DFT results

We ran r2SCAN on trigonal ZnTa2O6 in P321 (at a temperature of 300 K) and found that its 50% thermal conductivity accumulation frequency is 53 1/cm and its 90% thermal conductivity accumulation frequency is 169 1/cm. We ran r2SCAN on LiLuSiO4 in Pnma and found that its volume is 11.6 Å³ per atom. When La4GaC in Cmc21 is calculated with r2SCAN, the bulk resistivity times mean free path along the axis where the product is largest is 42.7 ×10⁻¹⁶ Ω m² and the current spin polarization is 8 %. We ran HSE06 on N incorporated on the O sublattice (NO) in coesite (SiO2) in C2/c (frac. coords [0.21, 0.46, 0.98], Wyckoff symbol 8f) and found that its donor level (0/+1) above Ev is 1.23 eV, its donor level (0/+1) below Ec is 6.48 eV, its acceptor level (−1/0) above Ev is 3.54 eV and its acceptor level (−1/0) below Ec is 4.17 eV. When tetragonal SrCa2PdN in P4/mmm is calculated with r2SCAN, the 4d orbital population per Pd atom (occupied states) is 9.8, the mean energy of the filled palladium 4d states measured from the Fermi level is -2.39 eV, the 2p orbital population per N atom (occupied states) is 4.9 and the mean energy of the filled nitrogen 2p states measured from the Fermi level is -1.99 eV. We ran r2SCAN on orthorhombic La3Au2Zn in Cmmm and found that its λ_dip (reflectance) is 720 nm and its dip reflectivity R_dip is 57 %. We ran r2SCAN + SOC on electron carriers in orthorhombic In2Te3 in Imm2 (remark: The undoped crystal's own electrons and holes change the coefficient by 10 μV/K or more up to 10¹⁹ per cm³ at 900 K, and the second set's often at heavier doping and lower temperature too. Those values hang on the gap, and on giving electrons and holes the same relaxation time. r2SCAN usually makes a gap too narrow. HSE06 gives these bands a gap of 0.86 eV) and found that its thermoelectric power (TEP) at 900 K with doping of 1e+18 per cubic centimetre is -318 μV K⁻¹, its thermoelectric power (TEP) at 900 K with doping of 1e+19 per cubic centimetre is -365 μV K⁻¹, its thermoelectric power (TEP) at 900 K with doping of 1e+20 per cubic centimetre is -235 μV K⁻¹ and its thermoelectric power (TEP) at 900 K with doping of 1e+21 per cubic centimetre is -108 μV K⁻¹. When LaPtInGa2 in P4/nmm is calculated with r2SCAN, the calculated energy gap including spin-orbit interaction is 0.00 eV. When monoclinic Zn4MnOS4 in Cm is calculated with HSE06, the calculated direct band gap is 2.60 eV. We ran r2SCAN on SrHfN2 in P4/nmm and found that its volume is 16.7 Å³ per atom. We ran LDA on K2Li2SeTe in P4mm (+2.4% uniaxial strain along [110], other dimensions held) and found that its static k value is 8.7. We ran r2SCAN on orthorhombic VFeRuIr in Pmmm and found that its volume is 13.2 Å³ per atom. When the 57Fe Mössbauer spectrum of monoclinic Ag3FeBr6 in P21 is calculated with r2SCAN+rVV10, the δIS (Fe, rel. to α-Fe) is 0.37 mm/s, the ΔEQ(Fe) is -0.29 mm/s, the EFG Vzz (Fe) is -1.70 ×10²¹ V/m², the asymmetry parameter of the electric field gradient at Fe is 0.39 and the integrated spin magnetisation in the sphere centred on the iron site is 3.73 μ_B. We ran Stillinger-Weber (force field) on CdHg2ZnTe4 in P-4m2 (+2% biaxial strain in the (110) plane, other dimensions held) and found that its lowest optical phonon frequency at Γ (imaginary shown as negative) is 37.81 1/cm. When tetragonal NbNi5Cu2 in I4/mmm is calculated with r2SCAN, the ΔHf is 0.06 eV atom⁻¹. When monoclinic AuGe13Si17P in Pm is calculated with r2SCAN, the elastic shear modulus is 55.3 GPa, the Young's modulus is 136 GPa, the ν is 0.23, the D_calc is 4.05 g/cc, the bulk modulus −V(∂P/∂V) is 85.2 GPa and the AU is 0.41.